LiCaN [Pnma, no. 62] by diffusion Monte Carlo on cohesion (with LDA's fixed nodes) => E_coh (DMC) 3.47 eV atom⁻¹
SiSe2 [Ibam, no. 72] by diffusion Monte Carlo on cohesion (with LDA's fixed nodes) => E_coh (DMC) 3.78 eV atom⁻¹; vs expt.: SiSe2 (phase not stated): cohesive energy = 3.61 eV per atom (heats of formation)